According to PBEsol, orthorhombic TiHf2NbSi4 (space group Pmmm) has a volume of the conventional unit cell of 127.1 Å³ and a number of atoms in the cell of 8.

At the PBEsol level, hexagonal BaSrAu4 (space group P6/mmm) shows a unit-cell volume of 154.9 Å³ and a number of formula units Z of 1.

At the PBEsol level, tetragonal YAgCu (space group I4mm) shows a volume of the conventional unit cell of 112.6 Å³ and a number of atoms in the cell of 6.

According to HSE06+D3, cubic Cu3AsS4 (space group P-43m) has a volume of the unit cell (8 atoms) of 176.4 Å³.